Computed values

When delta′-NbN [#194] is calculated with DFT (LDA), the N(E) within ~0.2 eV of E$_F$ is 0.211 states/eV per atom and the mean Fermi velocity ⟨v$_F$⟩ is 4.441 10⁵ m/s.